1. hexagonal SSc (P-6m2): r2SCAN frequency of the lowest Γ-point optical mode (negative values denote imaginary frequencies) 285.4 cm-1, direction-averaged CLTE at 300 K 11.53 ×10⁻⁶ K⁻¹, linear thermal expansion coefficient perpendicular to the c axis at 300 K 12.26 ×10⁻⁶ K⁻¹, linear expansion coefficient α_∥c at 300 K 10.06 ×10⁻⁶ K⁻¹, mode-averaged Grüneisen parameter at T = 300 K 1.642, heat capacity at constant pressure (300 K) 47.54 J/(mol K)
2. α-Ti: PBEsol+DMFT Sommerfeld constant 2.621 mJ/(mol K²) [expt.: Sommerfeld coefficient = 3.44 mJ/(mol K²)]
3. rhombohedral LaP2Ti (R-3m): PBEsol+DMFT Sommerfeld constant 6.204 mJ/(mol K²)
4. rhombohedral Hf4Ir2Rh (R-3m): r2SCAN formation energy relative to the convex hull 52 meV atom⁻¹, cohesive energy (E_coh) 7.33 eV/atom, Fermi-level density of states 0.61 per eV per atom, γ_band 10.08 mJ/(mol K²), calculated density 14.91 g/cc, energy of formation including the spin-orbit interaction -0.896 eV/atom